First-principles data

r²SCAN+D3(BJ) predicts that HfV2C2 [Immm] has a D(E) averaged from about 0.4 eV below to about 0.4 eV above E_F of 0.356 states/eV per atom.